With r2SCAN, static, by perturbation theory, we obtain for Cs2Ge2O3 (space group I213) a powder d_eff in the static limit of 0.64 pm/V and a largest static nonlinear optical coefficient d for parallel polarisations of 0.87 pm/V.